Simulation summary

Formula, Space group, Functional, Result
InGa3AsSb3, Amm2, AM05, volume of the conventional unit cell 465.0 Å³; number of formula units Z 2
beta-PbO, "Pbcm, #57", r2SCAN+rVV10, volume of the conventional unit cell (8 atoms) 153.8 Å³; volume per atom 19.22 Å³
FrRb3Te2, "P-4m2, #115", PET-MAD-S 1.6 (machine-learned potential), volume of the conventional unit cell (Z = 1) 325.0 Å³
HgZnSe2, "R3m, #160", PET-OMat-S (machine-learned potential), volume of the conventional unit cell (hexagonal axes) 325.0 Å³; number of formula units Z 3
YNi5Al7, "Imm2, #44", DFT (r2SCAN), volume of the conventional unit cell (26 atoms) 358.0 Å³
Ag3ZnSn, "P21/m, #11", DFT (r2SCAN), volume of the conventional unit cell 187.3 Å³; number of atoms in the cell 10
CaNi2Ge, P63/mmc, DFT (r2SCAN), volume of the conventional unit cell (8 atoms) 139.4 Å³; volume per atom 17.42 Å³
Sr2Ag2AsPO8, "Amm2, #38", PBEsol+D3(BJ), volume of the conventional unit cell 395.5 Å³; number of formula units Z 2; volume per atom 14.13 Å³
Sr2ZnAsBi, "P21/m, #11", DFT-PBEsol, volume of the conventional unit cell (Z = 2) 309.0 Å³
Ni5GeSi, "P4/mmm, #123", DFT-PBEsol, volume of the conventional unit cell (Z = 1) 79.88 Å³
TiVCr, "Imma, #74", DFT (r2SCAN), volume of the conventional unit cell (12 atoms) 167.8 Å³
ZrTi3N4, Pm-3m, PET-OMAD-S (machine-learned potential), volume of the conventional unit cell 80.16 Å³; number of formula units Z 1